Simulation summary

rhombohedral RhScSr3O6 [#167] by r2SCAN meta-GGA => absolute value of eQV_zz/h at the scandium nucleus 28.5 MHz, highest ν_NQR(Sc) 6.11 MHz, principal EFG component V_zz at the Rh site 3.02 ×10²¹ V/m², asymmetry parameter of the electric field gradient at Rh 0.00, principal EFG component V_zz at the O site 7.24 ×10²¹ V/m², asymmetry parameter of the electric field gradient at O 0.13